DFT results

SmPtGeBr7 in P21/m by r²SCAN+rVV10 → volume of the conventional unit cell 620.6 Å³, number of formula units Z 2
Cs3CuBr5 in I422 by r²SCAN+U+rVV10 → volume of the conventional unit cell 1359 Å³, number of atoms in the cell 36, volume per atom 37.75 Å³
pyrite-type CdO2 by r²SCAN+D4 → volume of the conventional unit cell (12 atoms) 148.7 Å³
InNbO4 in P2/c by r²SCAN → volume of the conventional unit cell 145.2 Å³, number of atoms in the cell 12